Simulation summary

With HSE, we obtain for the (100) surface of VMoN (P4/nmm) (5.8 Å film) (remark: doubtful: this k-mesh is coarse for a metal) a work function of 3.90 eV.

With r²SCAN, we obtain for a (1 0 0)-oriented BaMg4Sn2 surface (P42/mnm, no. 136) (terminated by half a layer of Ba over Mg) a work function of 2.31 eV.

Calculations on a (0 0 1)-oriented HfGa2 surface (I41/amd, no. 141) with r²SCAN yield a work function of 3.96 eV.

With r²SCAN, we obtain for a (1 1 0)-oriented Ta7C6 surface (I4/mmm, no. 139) a work function of 3.63 eV.

With r²SCAN+SOC, we obtain for the (110) surface of Ti2WRu (P4/mmm) (8.7 Å film) a work function of 4.59 eV.

With r²SCAN, we obtain for the (100) surface of HoRh2Sn (I4/mmm) a work function of 3.70 eV.

Calculations on a (1 0 0)-oriented La4NiSn8 surface (Pmm2, no. 25) (terminated by La2NiSn4 over La2Sn4) with r²SCAN yield a work function of 3.60 eV.

With GGA-PBEsol, we obtain for a (0 1 0)-oriented V6Mo2Mn surface (C2/m, no. 12) (6.4 Å thick film) a work function of 4.88 eV.

With BEEF-vdW, we obtain for a thin (100)-oriented layer of YPd2Ga (≈7 Å thick, Ga → In substitution at the outermost Ga sites) a work function of 4.49 eV.

With r²SCAN, we obtain for the (0001) surface of BaMgAu2Zn2 (P-3m1) (ending in half a plane of Ba over AuZn) a work function of 1.75 eV.

With DFT-LDA, we obtain for the (010) surface of Ba2Au6AgZn (C2/m) (10.3 Å film) a work function of 4.13 eV.

With r²SCAN, we obtain for the (001) surface of Fe6GeSi (P4/mmm) (ending in FeGe over 2 Fe) a work function of 4.04 eV.

With r²SCAN+rVV10, we obtain for a (1 1 1)-oriented Sc6Ga2N surface (Fm-3m, no. 225) (15.0 Å thick film) a work function of 3.90 eV.

Calculations on the (010) surface of Ba6Ag2N (P21/c) (ending in Ba over Ag) with r²SCAN yield a work function of 2.34 eV.

Calculations on a (1 1 0)-oriented Ni4AgAl5 surface (P4/mmm, no. 123) (8.1 Å thick film) with HSE yield a work function of 4.71 eV.

Calculations on a (01-11)-oriented Th2PaAuAs2 surface (P-3m1, no. 164) with r²SCAN+rVV10 yield a work function of 3.32 eV.

With r²SCAN, we obtain for the (101) surface of SrMnNiP2 (I-4m2) (ending in half a plane of Sr over Ni) a work function of 2.66 eV.

With r²SCAN, we obtain for a (0001)-oriented MgGa2 surface (P63/mmc, no. 194) (terminated by Mg over Ga) a work function of 3.41 eV.

With r²SCAN+rVV10, we obtain for a (1 1 0)-oriented Ba2NbSi2 surface (Ibam, no. 72) a work function of 1.73 eV.

With HSE, we obtain for a (1 0 0)-oriented YPt2In surface (P21/m, no. 11) (10.5 Å thick film) a work function of 3.56 eV.

Calculations on the (211) surface of C15 ZrMo2 (Fd-3m) with r²SCAN yield a work function of 3.79 eV.

Calculations on a (1 0 0)-oriented Cu8P surface (I4/mmm, no. 139) (7.6 Å thick film) with HISS yield a work function of 4.51 eV.

Calculations on a (1 1 0)-oriented Sc3Ge7 surface (Cmmm, no. 65) (terminated by half a layer of Ge over Ge and Sc) with r²SCAN yield a work function of 4.22 eV.

With r²SCAN, we obtain for a (0 0 1)-oriented Ti3SiC surface (Cmcm, no. 63) (terminated by Ti over C) a work function of 3.68 eV.